Compound; Symmetry; Case; Method; Remark; Sommerfeld coefficient [mJ/(mol K²)]
HfFe2B2; I4/mmm; +1.5% biaxial strain in the (001) plane; PBEsol+DMFT; -; 26.990
Cr₂CN; P-6m2; -; PBEsol+DMFT; -; 6.500
Pt6Ni2Al; C2/m; (100) surface, 8.1 Å film; PBEsol+DMFT; -; 54.351
L10 CoPt; P4/mmm; +2.4% uniaxial strain along [110]; PBEsol+DMFT; -; 45.94
ordered Ta₀.₅Nb₀.₅C(101) surface; I4₁/amd; slab thickness = 4.0 Å; PBEsol+DMFT; -; 1.968
Sc₂Ru₃Al; Cmmm; -; PBEsol+DMFT; -; 13.098
FeIr₃; Pm-3m; -; PBEsol+DMFT; not the ground state; 13.744
V₃S₂Se₄; P-3m1; at the lattice parameters of Sn₃S₂Se₄; PBEsol+DMFT; -; 197.46
Co5PdGe3; Amm2; -; PBEsol+DMFT; -; 76.005
Ti₂WAl₂; C2/m; (001)-plane biaxial strain: -2.4%; PBEsol+DMFT; -; 8.355
TiAuAl; I4mm; (110) surface, 8.3 Å film; PBEsol+DMFT; -; 12.174
Cr5Co; Cmmm; on the lattice of V5Co; PBEsol+DMFT; -; 63.48